Simulation summary

crystal & symmetry & functional & average linear thermal expansion coefficient at 300 K [×10⁻⁶ K⁻¹] & mean αL (300–1000 K) [×10⁻⁶ K⁻¹] & mean linear CTE at 300 K (full QHA) [×10⁻⁶ K⁻¹] & Grüneisen parameter γ at 300 K & thermal pressure slope αV·KT at 300 K [MPa/K] & relative volume increase due to zero-point motion [% of volume] \\
\hline
Al4TiO8 & C2/m, #12 & r2SCAN & 4.5 & 6.3 & 4.6 & 0.89 & 2.4 & 0.81 \\